First-principles data

Q: What does r²SCAN give for MnPd8Au2 in C2/m?
A: The average Bader charge of Mn is 0.98 e, the average Bader charge of Pd is -0.09 e and the average Bader charge of Au is -0.14 e.

Q: What does r2SCAN+rVV10 give for monoclinic UCd2Tl3Te6 in C2/m?
A: The average Bader charge of Tl is 0.46 e, the average Bader charge of Cd is 0.70 e, the average Bader charge of U is 1.75 e and the average Bader charge of Te is -0.76 e.

Task: estimate the r²SCAN result for Sr2Ni3Ge5 in Ibam.
Answer: average Bader charge of Sr 1.34 e, average Bader charge of Ni -0.37 e and average Bader charge of Ge -0.32 e

Q: What does r²SCAN give for cubic ZnNi2Ti in Fm-3m?
A: The average Bader charge of Ti is 1.43 e, the average Bader charge of Ni is -0.71 e and the average Bader charge of Zn is -0.01 e.